Crystal & Symmetry & Case & Method & Remark & Computed bandgap [eV] & experiment \\
\hline
ordered K$_{0.75}$Na$_{0.25}$Br & Cmmm, No. 65 & - & r2SCAN+rVV10 & - & 4.92 & - \\
K2MgSnSe4 & I-4 & - & PBEsol & - & 1.83 & - \\
Zn2Ga2O5 & Pmc21 & - & r2SCAN & - & 2.05 & - \\
LaAlTiO5 & C2/c & -1.5% biaxial strain in the (001) plane & mBJ & - & 4.17 & - \\
Mg$_3$MoN$_3$ & Cmcm, No. 63 & +1.6% biaxial strain in the (001) plane, other dimensions held & HSE06 & - & 0.00 & - \\
ZnPtS$_2$ & P2/m, No. 10 & - & r2SCAN+rVV10 & - & 0.94 & - \\
Hf$_2$NbZn & P4/mmm, No. 123 & - & r2SCAN & - & 0.00 & - \\
CaLaLiIn & P4$_2$/mmc, No. 131 & - & PBEsol & - & 0.00 & - \\
WPtGe & Pnma & - & OFR2 & - & 0.00 & - \\
Cs3AgCu2Cl8 & C2/m & - & HSE06 & - & 1.03 & - \\
platinum disulphide & P6$_3$mc, No. 186 & - & r2SCANh & - & 1.51 & PtS2 (P-3m1): band gap 0.95 eV (layer-type structure) \\
Ba0.35Sr0.65MoO4 & I41/a & random alloy & HSE06 & - & 5.35 & - \\
BaScAuSe$_3$ & P2$_1$/m, No. 11 & (010) face, 4.1 Å film & HISS & - & 2.91 & - \\
Ga$_4$Al$_4$TeSe$_7$ & P3m1, No. 156 & +2% uniaxial strain along [11-20], other dimensions held & DD-RSH-CAM+SOC & - & 1.38 & - \\
SrRh$_3$Ge$_2$ & P6/mmm, No. 191 & - & r2SCAN+rVV10 & - & 0.00 & - \\
Rb$_3$VTeSe$_3$ & R3m, No. 160 & - & HSE06 & - & 2.06 & - \\
NaLiBrCl & P6$_3$mc, No. 186 & - & HSE06 & - & 6.25 & - \\
NdGdCu$_2$O$_2$S$_2$ & P4mm, No. 99 & - & HSE06 & 4f levels left out & 2.80 & - \\
RbN & P$\bar{6}$2m, No. 189 & - & r2SCAN & - & 0.92 & - \\
K3ZnMn2F9 & P-3m1 & - & HSE06 & - & 4.94 & - \\
Cu4Ge2Se3S3 & Pm & - & HSE06 & - & 0.00 & - \\
Sc$_4$PdPt$_2$Ga & R$\bar{3}$m, No. 166 & -1.5% uniaxial strain along [0001] & r2SCAN & - & 0.00 & - \\
LaYCo2O6 & Pmc21 & - & HSE06 & - & 2.99 & - \\
MgFeAlO$_4$ & P4$_1$22, No. 91 & - & HSE06 & - & 4.30 & - \\